{"compound": "KFeZr2F11", "space_group": "No. 12", "method": "PBE+U", "unit cell volume (30 atoms) [Å³]": 481.8}
{"compound": "ScTi2SnN", "space_group": "No. 123", "method": "r²SCAN", "unit-cell volume [Å³]": 78.65, "number of formula units Z": 1, "volume per atom [Å³]": 15.73}
{"compound": "Li6Ca2CdO6", "space_group": "No. 148", "method": "r²SCAN", "unit cell volume (hexagonal axes, Z = 3) [Å³]": 462.6}
{"compound": "BaV2P2", "space_group": "I4/mmm", "method": "SOGGA11", "cell volume V [Å³]": 205.9, "number of formula units Z": 2}
{"compound": "Ag3NbSe2Te2", "space_group": "No. 35", "method": "HSE", "cell volume [Å³]": 518.2, "number of formula units Z": 2}
{"compound": "KNi4P2", "space_group": "No. 65", "method": "r²SCAN", "cell volume (14 atoms) [Å³]": 220.2}
{"compound": "Ti2MoNbRu4", "space_group": "No. 123", "method": "HSEsol+SOC", "volume of the conventional unit cell [Å³]": 114.9, "number of atoms in the cell": 8}
{"compound": "Al4Co5", "space_group": "No. 139", "method": "HSE", "unit cell volume [Å³]": 224.5, "number of atoms in the cell": 18}
{"compound": "CdHgS2", "space_group": "No. 160", "method": "Stillinger-Weber (force field)", "volume of the conventional unit cell (hexagonal axes) [Å³]": 299.9, "number of atoms in the cell": 12, "volume per atom [Å³]": 24.99}
{"compound": "TiPtSi", "space_group": "No. 216", "method": "SCAN+rVV10", "unit cell volume (Z = 4) [Å³]": 197.6, "volume per atom [Å³]": 16.47}
{"compound": "Mg2Pb (magnesium plumbide)", "space_group": "No. 62", "method": "r²SCAN", "unit cell volume [Å³]": 295.1, "number of formula units Z": 4}
{"compound": "Zn2BeSe3", "space_group": "No. 36", "method": "r²SCAN", "unit-cell volume (24 atoms) [Å³]": 497.5}
{"compound": "In2Ga5PSb6", "space_group": "R3m", "method": "r²SCAN", "unit cell volume (hexagonal axes) [Å³]": 1234, "number of formula units Z": 3, "volume per atom [Å³]": 29.37}
{"compound": "AlBNAs", "space_group": "No. 187", "method": "PBE+D3(BJ)", "unit cell volume [Å³]": 59.68, "number of formula units Z": 1, "volume per atom [Å³]": 14.92}
{"compound": "Ge2Sb2Te5 (GST)", "space_group": "No. 8", "method": "GGA-PBEsol", "unit cell volume (Z = 2) [Å³]": 537.4}
{"compound": "Cu9O2", "space_group": "No. 115", "method": "r²SCAN", "cell volume [Å³]": 268.0, "number of atoms in the cell": 22}
{"compound": "BaNi2AsSb", "space_group": "No. 107", "method": "MACE-MPA-0 (machine-learned potential)", "unit cell volume (Z = 2) [Å³]": 219.9}
{"compound": "1T-cobalt ditelluride", "method": "r²SCAN", "unit cell volume (Z = 1) [Å³]": 69.51}
{"compound": "La2Ni3MnPb4", "space_group": "No. 115", "method": "PET-OMat-S (machine-learned potential)", "remark": "not the ground state", "conventional cell volume (Z = 1) [Å³]": 226.9, "volume per atom [Å³]": 22.69}
{"compound": "Hf3Ge", "space_group": "No. 82", "method": "r²SCAN", "conventional cell volume [Å³]": 650.6, "number of atoms in the cell": 32}
{"compound": "Zr2MoO6", "space_group": "No. 12", "method": "MACE-MPA-0+D3(BJ) (machine-learned potential)", "unit cell volume (Z = 2) [Å³]": 210.9}
{"compound": "HfTa2Ge2Si4", "space_group": "No. 21", "method": "r2SCAN+SOC", "unit-cell volume [Å³]": 276.9, "number of atoms in the cell": 18}
{"compound": "ZnSnSe2", "space_group": "No. 156", "method": "r2SCAN+rVV10", "conventional cell volume (80 atoms) [Å³]": 1990}
{"compound": "BaSrMg2Si2", "space_group": "No. 99", "method": "PET-OMAD-S (machine-learned potential)", "cell volume (6 atoms) [Å³]": 157.9}
{"compound": "SrLaCu2Ge12", "space_group": "No. 139", "method": "GGA-PBEsol", "volume of the unit cell [Å³]": 641.1, "number of formula units Z": 2}
{"compound": "Sr(SCN)2 (strontium thiocyanate)", "space_group": "No. 58", "method": "GGA-PBEsol", "conventional cell volume (Z = 2) [Å³]": 281.1}
{"compound": "C2H8BrN", "space_group": "No. 15", "method": "r2SCAN+rVV10", "volume of the conventional unit cell [Å³]": 969.6, "number of atoms in the cell": 96, "volume per atom [Å³]": 10.10}
{"compound": "CaSn3PbS5", "space_group": "No. 44", "method": "r2SCAN+rVV10", "unit cell volume (Z = 2) [Å³]": 489.8}
{"compound": "CoCu3Pt4", "space_group": "No. 123", "method": "EAM (force field)", "unit cell volume (8 atoms) [Å³]": 102.6, "volume per atom [Å³]": 12.82}
{"compound": "ScHfCo", "space_group": "No. 12", "method": "r²SCAN", "unit cell volume (Z = 4) [Å³]": 223.7}
{"compound": "LaNiGa3", "space_group": "No. 119", "method": "rMS-RPBEl", "conventional cell volume (Z = 2) [Å³]": 186.0, "volume per atom [Å³]": 18.60}
{"compound": "BaLu2Se4", "space_group": "No. 227", "method": "GGA-PBEsol", "cell volume (56 atoms) [Å³]": 1772, "volume per atom [Å³]": 31.65}